* metallic lithium (Li) (space group Im-3m, No. 229), under 3 GPa pressure: PBEsol constant-pressure heat capacity at 300 K 22.37 J/(mol K), entropy at 298.15 K 24.76 J/(mol K) [measured: Li (Im-3m) at ambient pressure: standard entropy 29.09 J/(mol K) (298 K); Li (bcc, Im-3m) at ambient pressure: heat capacity 24.8 J/(mol K) (298 K)]